Simulation summary

crystal; symmetry; method; result
full-Heusler InHfRh₂; -; r2SCAN; unit-cell volume (16 atoms) 266.4 Å³
UAg₂F₈; I4/mmm; LDA+U+SOC; conventional cell volume (22 atoms) 323.8 Å³
Ga₂RuLi; Fm3̄m; r2SCAN+rVV10; "unit cell volume 214.1 Å³; number of atoms in the cell 16"
Ti₆ZrHfGe₄; Amm2; BLYP; "unit cell volume 431.4 Å³; number of formula units Z 2"
ZnNiFe₂C; P4/mmm; PET-OMat-S (machine-learned potential); "volume of the conventional unit cell 53.24 Å³; number of formula units Z 1"
Ru₅W₂Ta₃; P4/mmm; PBEsol; cell volume (Z = 1) 151.4 Å³
AgTi₂; I4/mmm; rev-vdW-DF2; "unit cell volume 101.5 Å³; number of formula units Z 2"
NiY₃; Pnma; PET-OMat-S (machine-learned potential); "unit cell volume 419.5 Å³; number of atoms in the cell 16; volume per atom 26.22 Å³"
B3 BeS; -; PBEsol; "cell volume V (Z = 4) 113.4 Å³; volume per atom 14.18 Å³"
PtYSi; I4₁md; r2SCAN; unit cell volume (12 atoms) 240.4 Å³
Zn₂GeS₄; I4̄; r2SCAN; unit cell volume (14 atoms) 289.4 Å³
HfP2; Pnma; r2SCAN+rVV10; "volume of the conventional unit cell 195.2 Å³; number of atoms in the cell 12"